DFT results

BaZnAlSi2 (space group No. 119); DFT-r2SCAN; magnitude of C_Q(Zn): 3.21 MHz; highest nuclear quadrupole resonance frequency of zinc: 0.964 MHz; electric field gradient (EFG) V_zz at aluminum nuclei: -1.58 ×10²¹ V/m²; η of the EFG at Al: 0.00; magnitude of C_Q(Al): 5.61 MHz; highest nuclear quadrupole resonance frequency of aluminum: 1.68 MHz
KZnAs (space group P63/mmc), at 600 K; r2SCAN+rVV10; median free path of the heat carriers: 12 nm; median group velocity v_g of the heat carriers: 2.6 km s⁻¹; median lifetime of heat-carrying phonons: 4.0 ps